Simulation summary

| Formula | Symmetry | Functional | Formation energy [eV/atom] |
|---|---|---|---|
| HfTiCO | P4/mmm, no. 123 | DFT-PBEsol | -1.73 |
| Y2SnTe | P4/mmm | DFT (r2SCAN) | -1.26 |
| Na2LiPS4 | I-42m | r2SCAN+rVV10 | -1.06 |
| vacancy-ordered double perovskite ZrRb2Cl6 | - | DFT-PBE | -2.02 |